Calculations on La2Cu4AuGa3 in P-4m2 with r²SCAN yield an average QTAIM charge of La of 1.57 e, an average QTAIM charge of Cu of -0.40 e, an average QTAIM charge of Au of -0.86 e and an average QTAIM charge of Ga of -0.23 e. Calculations on Be on B's site next to C on B's site in h-BN in P63/mmc with HSE yield an Eb (Fermi level at the valence band maximum, isolated defects minus complex) of 0.76 eV, an Eb (Fermi level in the middle of the gap, isolated defects minus complex) of 1.45 eV, an Eb (Fermi level at the conduction band minimum, isolated defects minus complex) of 0.06 eV and an Eb (neutral defects, isolated defects minus complex) of 4.39 eV. Calculations on ordered Sn0.25Ge0.75O2 in P3221 with r²SCAN yield a formation energy of -1.69 eV/atom. Calculations on alpha-NdB3O6 with r²SCAN yield an rms displacement of O along the a axis at 298 K of 0.089 Å, a square root of the b-axis mean-square displacement of O at 298 K of 0.083 Å and a u_rms of O along c at 298 K of 0.099 Å. Calculations on ordered GaP0.875Sb0.125 in I-42m with PET-OMat-S (machine-learned potential) (remark: without LO-TO splitting) yield a highest optical phonon frequency at Γ of 358 1/cm. Calculations on Fr2AuBr in R-3m with r²SCAN yield a non-SOC r2SCAN band gap of 2.89 eV. Calculations on Ba2CuPO in P21/m with r²SCAN yield a shortest Cu–O distance of 2.07 Å, a shortest Cu–P distance of 2.33 Å and a shortest Ba–O distance of 2.60 Å. Calculations on CsSeF6 in R-3m with HSE yield a computed energy band gap of 1.79 eV. With r2SCAN+rVV10, we obtain for 1T-MoS2 an E_exfol of 26.0 meV/Å² and an exfoliation energy excluding the vdW contribution of 5.35 meV/Å². Calculations on an In–Sr defect pair (In_Hf–Sr_Hf) in m-HfO2 with HSE (remark: the host may rearrange around In_Hf–Sr_Hf(-1)) yield a (1−/3−) defect level above the top of the valence band of 1.69 eV and a (1−/3−) defect level below the bottom of the conduction band of 4.00 eV. Calculations on SrCuNb2O6F in I-4m2 with r²SCAN yield an EFG tensor eigenvalue Vzz for Sr of -2.45 ×10²¹ V/m², an asymmetry parameter of the electric field gradient at Sr of 0.00, a Sr quadrupolar coupling magnitude of 18.1 MHz, a highest Sr NQR frequency of 3.01 MHz, an EFG tensor eigenvalue Vzz for Cu of 5.65 ×10²¹ V/m² and an asymmetry parameter of the electric field gradient at Cu of 0.00. Calculations on TiV2C in P4/nmm with r²SCAN yield a largest atom-resolved magnetic moment of 0.98 μB, a net magnetization of 0.00 T, an absolute spin polarisation at the Fermi level of 0.00 % and a FM stabilisation energy against the most favourable competing order of -63 meV per magnetic atom. Calculations on cristobalite-type BAsO4 (+2.4% biaxial strain in the (110) plane, other dimensions held) with r²SCAN yield a total energy per atom referenced to zero strain of 5.328 meV/atom and a mean biaxial stress (tension positive) of 3.546 GPa. With r²SCAN, we obtain for Cu3NbSe3S in R3m a mean force-constant self-term for Cu of 76 N/m, a mean force-constant self-term for Nb of 370 N/m, a mean force-constant self-term for Se of 145 N/m and a mean force-constant self-term for S of 161 N/m. With r²SCAN, we obtain for Zn2Ga9Al in P4/mmm a Zn 3d orbital occupancy per atom of 10, an occupied Zn 3d band centre relative to EF of -7.71 eV, a Ga 4s orbital occupancy per atom of 1.2, an occupied Ga 4s band centre relative to EF of -5.50 eV, a Ga 4p orbital occupancy per atom of 2.0 and an occupied Ga 4p band centre relative to EF of -4.37 eV. With r²SCAN, we obtain for CaScSb2 in I4/mmm (+2.4% biaxial strain in the (001) plane) a lattice parameter a of 4.625 Å, a c lattice constant of 22.13 Å, a theoretical density of 4.611 g cm⁻³, a mean nearest-neighbour (NN) spacing of 3.088 Å, a smallest first-neighbour distance of scandium of 2.901 Å and a maximum first-shell bond length around scandium of 3.270 Å.